First-principles data

Within MS2, CsCl-type LiAg (space group Pm-3m) is found to have a density of electronic states g(E) within roughly 0.2 eV on either side of the Fermi level of 0.295 states/eV per atom.
Zr2ZnH2 (zirconium zinc hydride) (space group I4/mmm) was studied in r2SCAN meta-GGA, where its r2SCAN plasma frequency equals 3.16 eV, its electrical resistivity of a square nanowire 8 nm wide at 300 K (r2SCAN) equals 60.2 micro-ohm cm, its phonon-limited resistivity at 77 K from the Ziman formula (r2SCAN) equals 7.33 micro-ohm cm, its temperature coefficient of resistivity (TCR) due to electron-phonon scattering at 300 K, calculated with r2SCAN equals 0.364 % per K, its Drude transport lifetime τtr at T = 300 K equals 11.2 fs and its resistivity anisotropy ρ_max/ρ_min (r2SCAN) equals 1.27.